When CsRbCoBr4 [P21/m] is calculated with HSE06, the maximum absolute site-projected moment within Co spheres is 2.59 μB.
We ran HSE06 on Mg6CoVO8 [P4/mmm] and found that its maximum absolute site-projected moment within Co spheres is 2.59 μB and its maximum absolute site-projected moment within V spheres is 2.19 μB.